{"compound": "Pt3Te2", "space_group": "I4/mmm", "method": "PBE+D3(BJ)", "cell volume (Z = 2) [Å³]": 205.7}
{"compound": "HgV2S4", "space_group": "Fd-3m", "method": "MACE-MPA-0 (machine-learned potential)", "cell volume [Å³]": 1130, "number of formula units Z": 8}